DFT results

With r2SCAN + spin-orbit coupling, we obtain for holes in x-C2S (remark: The holes are so heavy that they may hop rather than move in bands, which the calculation assumes) a S (600 K, doping 1e+18 cm⁻³) of 817 μV/K, a S (600 K, doping 1e+19 cm⁻³) of 618 μV/K, a S (600 K, doping 1e+20 cm⁻³) of 420 μV/K and a S (600 K, doping 1e+21 cm⁻³) of 221 μV/K. Calculations on holes in ZnBeS2 [No. 122] with HSE06 + spin-orbit coupling yield a S (600 K, doping 1e+18 cm⁻³) of 678 μV/K, a S (600 K, doping 1e+19 cm⁻³) of 480 μV/K, a S (600 K, doping 1e+20 cm⁻³) of 288 μV/K and a S (600 K, doping 1e+21 cm⁻³) of 123 μV/K. Calculations on In6Ga7 [No. 166] with r2SCAN yield a plasma frequency of 8.54 eV, an RMS Fermi velocity of 12.1 ×10⁵ m/s, a bulk resistivity × electron mean free path of 8.47 ×10⁻¹⁶ Ω m², a minimum plasma energy ħω_p of 7.98 eV, a max. plasma freq. of 8.81 eV and a resistivity × MFP along the best axis of 8.05 ×10⁻¹⁶ Ω m². With r2SCAN+U, we obtain for CsRb2NpCl6 [No. 14] a convex hull distance ΔE_hull of 31 meV per atom and a density of 3.36 g/cc. With r2SCAN, we obtain for CdSnSiO5 [No. 15] a computed smallest direct gap of 3.149 eV. Calculations on Ni4Ga3 [No. 148] with r2SCAN yield an average net Bader charge per Ni atom of -0.27 e and an average net Bader charge per Ga atom of 0.36 e. Calculations on LaMgIr2Ge2 [No. 164] with r2SCAN yield a DOS(E_F) of 0.60 per eV per atom. Calculations on La2CoCu3 [No. 25] with r2SCAN yield a Neel temperature of 363 K, a mean-field transition temperature T_MF of 519 K, a paramagnetic Curie temperature θ_p of 432 K, a magnon bandwidth W of 470 meV and a spin-wave velocity along the fastest direction of 46 km/s.